Calculated properties

formula & symmetry & system & theory & V/N [Å³ per atom] \\
\hline
MgZn2Te3 & P-3m1 & - & DFT-PBEsol & 24 \\
CuInSSe & Pmm2 & (1+1) SL & DFT (LDA) & 22 \\